Computed values

orthorhombic SrSnO3 in Imma, no. 74 by HSE06 hybrid DFT -> conventional cell volume (Z = 4) 265.0 Å³
TiRhPtIn in I-4m2 by r2SCAN+SOC -> conventional cell volume 126.7 Å³, number of formula units Z 2
monoclinic Nb2VS4 in Pc, no. 7 by r2SCAN+rVV10 -> conventional cell volume (Z = 2) 241.8 Å³
orthorhombic Ca2BiNbO6 in Amm2, no. 38 by DFT (PBEsol) -> conventional cell volume 417.3 Å³, number of formula units Z 2
hexagonal Mn3Sn in P63/mmc by r2SCAN meta-GGA -> conventional cell volume (8 atoms) 132.0 Å³
rhombohedral BiIn3Te6 in R3m, no. 160 by r2SCAN+rVV10 -> conventional cell volume (hexagonal axes, Z = 3) 961.1 Å³, volume per atom 32.04 Å³
tetragonal IrMn in P4/mmm, no. 123 by r2SCAN meta-GGA -> conventional cell volume (2 atoms) 27.36 Å³, volume per atom 13.68 Å³
trigonal MoTaC2 in P-3m1, no. 164 by DFT-LDA -> conventional cell volume (Z = 1) 42.69 Å³
V4Nb2N3 in C2/m by DFT (PBE) -> conventional cell volume 208.2 Å³, number of atoms in the cell 18
tetragonal TlRbSn2I6 in P4/mmm, no. 123 by PET-OMat-S (machine-learned potential) -> conventional cell volume (Z = 1) 488.0 Å³
orthorhombic ordered BeSe0.75S0.25 in Amm2, no. 38 by PET-OMAD-S (machine-learned potential) -> conventional cell volume (16 atoms) 271.3 Å³
rhombohedral Li3Nb2O6 in R32, no. 155 by r2SCAN meta-GGA -> conventional cell volume (hexagonal axes) 324.7 Å³, number of atoms in the cell 33
monoclinic Bi3RuMn2O9 in C2/m, no. 12 by r2SCAN meta-GGA -> conventional cell volume 371.6 Å³, number of atoms in the cell 30, volume per atom 12.39 Å³
rhombohedral Rb2Mg3NbF12 in R-3m, no. 166 by r2SCAN meta-GGA -> conventional cell volume (hexagonal axes) 837.0 Å³, number of formula units Z 3
Mg3RhGa2 in Immm by r2SCAN+rVV10 -> conventional cell volume (12 atoms) 212.3 Å³
CaCrMnP2 in I-4m2 by HSE06 hybrid DFT (remark: doubtful: it relaxed to a cell whose proportions differ from the given one's by over 8%) -> conventional cell volume 176.8 Å³, number of atoms in the cell 10, volume per atom 17.68 Å³
cubic CaVO2 in Fd-3m, no. 227 by r2SCAN meta-GGA -> conventional cell volume (Z = 16) 734.1 Å³
tetragonal Pd3AgAu12 in P4/mmm, no. 123 by r2SCAN meta-GGA -> conventional cell volume (16 atoms) 271.5 Å³
monoclinic Sc2Mn3Ru in C2/m, no. 12 by r2SCAN meta-GGA -> conventional cell volume (Z = 2) 195.8 Å³
antiperovskite Sr3PbO by DFT (PBEsol) -> conventional cell volume (5 atoms) 134.5 Å³
α-PbO2-type SnO2 in Pbcn by rigid-ion Morse (force field) -> conventional cell volume 142.2 Å³, number of formula units Z 4, volume per atom 11.85 Å³
rhombohedral Cu2MoO4 in R-3, no. 148 by r2SCAN+U -> conventional cell volume (hexagonal axes) 1799 Å³, number of formula units Z 18, volume per atom 14.28 Å³
trigonal Ga2PAs in P3m1, no. 156 by r2SCAN meta-GGA -> conventional cell volume 86.77 Å³, number of formula units Z 1
rhombohedral Pb4Bi in R-3m, no. 166 by optB86b-vdW -> conventional cell volume (hexagonal axes) 464.7 Å³, number of atoms in the cell 15
ScPt2Al in P63/mmc by r2SCAN meta-GGA -> conventional cell volume (8 atoms) 135.8 Å³
monoclinic K2ThO3 in C2/m, no. 12 by DFT (PBE) -> conventional cell volume 457.9 Å³, number of atoms in the cell 24
monoclinic WTiSn2Se8 in C2/m, no. 12 by PET-OMat-S (machine-learned potential) -> conventional cell volume 637.8 Å³, number of formula units Z 2, volume per atom 26.57 Å³
cubic Mg3CdIr4Rh4Al4 in P-43m, no. 215 by SevenNet-0 (machine-learned potential) -> conventional cell volume 233.4 Å³, number of formula units Z 1
2H-WS2 by r2SCAN+D3(BJ) -> conventional cell volume 107.8 Å³, number of atoms in the cell 6, volume per atom 17.97 Å³
hexagonal CePdAs in P63/mmc, no. 194 by DFT-LDA -> conventional cell volume (Z = 2) 120.7 Å³
tetragonal NbAu in P4/nmm, no. 129 by MACE-MPA-0 (machine-learned potential) -> conventional cell volume 146.2 Å³, number of formula units Z 4
trigonal Ba2GeTe3 in P-3m1, no. 164 by DFT (PBEsol) -> conventional cell volume 217.9 Å³, number of formula units Z 1